Calculated properties

crystal; space group; method; result
monoclinic GaPN2O; Cm; PBEsol; volume of the conventional unit cell (20 atoms) 237.0 Å³
wurtzite CdSe; P63mc; PET-OMat-S (machine-learned potential); volume of the conventional unit cell (4 atoms) 119.6 Å³
HfNbCN; Pmma; PBEsol; "volume of the conventional unit cell (8 atoms) 90.14 Å³; volume per atom 11.27 Å³"
Au3Cd; P63/mmc; PBEsol; volume of the conventional unit cell (8 atoms) 139.8 Å³
tetragonal SrCuBr4; I4/mcm; SevenNet-0 (machine-learned potential); "volume of the conventional unit cell 731.6 Å³; number of formula units Z 4"
monoclinic LiCuUTe3; P21/m; r2SCAN+rVV10; volume of the conventional unit cell (12 atoms) 312.8 Å³
trigonal Ba2NiF6; P-3m1; r2SCAN+U+rVV10; "volume of the conventional unit cell 126.8 Å³; number of formula units Z 1"
triclinic PbHfSiO5; P-1; r2SCAN; volume of the conventional unit cell (Z = 2) 212.8 Å³
Hf3CoNi2Si3; P3m1; r2SCAN; volume of the conventional unit cell (9 atoms) 145.1 Å³
L12-ordered Fe3Pt; -; PET-OMat-S (machine-learned potential); volume of the conventional unit cell (4 atoms) 52.23 Å³
rhombohedral CsSbTe2; R3m; PBE0; "volume of the conventional unit cell (hexagonal axes) 470.2 Å³; number of atoms in the cell 12; volume per atom 39.18 Å³"
hexagonal EuAgAs; P63/mmc; PET-OMat-S (machine-learned potential); "volume of the conventional unit cell 144.8 Å³; number of formula units Z 2"
Sr3ZrTi2O9; Cmmm; r2SCAN; "volume of the conventional unit cell (30 atoms) 382.8 Å³; volume per atom 12.76 Å³"
tetragonal Fe4Ni3; I4/mmm; r2SCAN; "volume of the conventional unit cell 158.1 Å³; number of atoms in the cell 14; volume per atom 11.29 Å³"
chalcopyrite copper aluminum diselenide; -; PET-OMat-S (machine-learned potential); volume of the conventional unit cell (Z = 4) 354.6 Å³
monoclinic PbSnSTe; P2/m; PET-OMAD-S (machine-learned potential); volume of the conventional unit cell (8 atoms) 226.6 Å³
4H-Ge; P63/mmc; GFN1-xTB (tight binding); "volume of the conventional unit cell (8 atoms) 195.0 Å³; volume per atom 24.37 Å³"
BaIrNiCu; R3m; PBEsol; volume of the conventional unit cell (hexagonal axes, Z = 3) 245.1 Å³
tetragonal Ru2IrSi3; P4/mmm; TM; "volume of the conventional unit cell 75.81 Å³; number of atoms in the cell 6"
RhCu3Al6; P3m1; mBEEF; "volume of the conventional unit cell 146.6 Å³; number of formula units Z 1"
trigonal Hf3TiSe8; P-3m1; LDA; "volume of the conventional unit cell 265.3 Å³; number of formula units Z 1"
Ag16In8Al8Se31S; P1; HSEsol; "volume of the conventional unit cell 1626 Å³; number of atoms in the cell 64"
rhombohedral In4GaAs4Bi; R3m; PET-OMAD-S (machine-learned potential); volume of the conventional unit cell (hexagonal axes, Z = 3) 866.2 Å³
C6H9BrN2S2; C2/c; r2SCAN+D3(BJ); volume of the conventional unit cell (Z = 8) 1803 Å³